Simulation summary

compound & functional & result \\
\hline
ZrSi2(010)/CrSi2(10-10) stack & r2SCAN+rVV10 & shortest distance across 2.35 Å \\
P-4m2 InGaAs2(001) [zincblende (100)] on F-43m InP(100), fit 2 & r2SCAN+rVV10 & shortest distance across 2.41 Å \\
Sr2In2O5(100)/AlInP2(100) [zincblende (110)] stack & r2SCAN+rVV10 & shortest distance across 1.65 Å \\
LaZn(100)/ZnGa2Te4(100) stack & r2SCAN+rVV10 & shortest distance across 2.75 Å; interface dipole -1.92 eV \\